Simulation summary

We ran r2SCAN on tetragonal ordered PbZr0.75Ti0.25O3 (space group I4mm) and found that its spontaneous polarisation is 81.1 μC/cm2, its barrier height for polarisation switching, upper bound is 44.5 meV/atom, its upper limit on the depth of the polar energy well is 44.5 meV/atom, its intrinsic coercive field Ec (upper bound) is 9.6 MV/cm and its energy of the nonpolar reference structure relative to the polar phase is 44.5 meV/atom.
We ran r²SCAN+rVV10 on Ba2ZnHfSe5 (space group Cmc21) and found that its spontaneous polarisation is 22.3 μC/cm2, its barrier height for polarisation switching, upper bound is 88.9 meV/atom, its upper limit on the depth of the polar energy well is 88.9 meV/atom, its intrinsic coercive field Ec (upper bound) is 46.0 MV/cm and its energy of the nonpolar reference structure relative to the polar phase is 88.9 meV/atom.